compound, symmetry, case, functional, remark, result
SnGe₅, "Imm2, orthorhombic", +1.5% equibiaxial strain in (010), PET-MAD-S 1.6 (machine-learned potential), -, lowest optical phonon at the zone centre (negative if imaginary) 66.17 cm⁻¹
La₃ScGa₂, "Ibam, orthorhombic", -, r2SCAN meta-GGA, -, states at the Fermi level 0.64 per eV per atom
TlPuCl₆, "R3̄, rhombohedral", -, r2SCAN+rVV10 shifted to the HSE06 gap, -, calculated onset above band gap 0.34 eV; onset of direct absorption at 10 per μm 0.79 eV; direct absorption at 589 nm 11 per μm; efficiency of an ideal solar cell 0.5 μm thick by direct absorption 3.1 %
KPr(CO₃)₂, "C2/c, monoclinic", -, r2SCAN meta-GGA, -, electron mass (normal to the bc plane) 0.98 m_e; electron mass (along b) 1.1 m_e; electron mass (along c) 4.5 m_e
AgGaTe1.8S0.2, I-42d, random alloy, HSE06 hybrid DFT, -, calculated band gap 1.2 eV
Na2MoF5, C2/c, -, r2SCAN+U, -, nearest neighbours (Mo–F) 2.04 Å; nearest neighbours (Na–F) 2.19 Å
In₅GaSe₃S₃, "Cm, monoclinic", -, optPBE-vdW, -, hole mass (harmonic mean over directions) 0.275 m_e
ScMg₄Hf, "P4/mmm, tetragonal", -, r2SCAN meta-GGA, -, magnetic moment 0.0 μB/atom
CrSnSe3, R-3, -, HSE06 hybrid DFT, -, calculated band gap 0.9 eV
K3AuSn4, Pmmn, at 300 K, r2SCAN meta-GGA, -, median speed (heat carriers along the best direction) 1.8 km/s; median lifetime (heat carriers along the best direction) 8.7 ps
Pd₃AuSb₆Te₂, "R3̄, rhombohedral", -, r2SCAN meta-GGA, -, width of hyperbolic range 0.00 eV; mean interband ε2 from 800 to 2500 nm 39
FeB-type hafnium monosilicide, "Pnma, orthorhombic", dilute Cu impurity, r2SCAN meta-GGA, it replaces Si; with a chemical potential of -0.93 eV for the replaced atom, heat of solution from its element -0.11 eV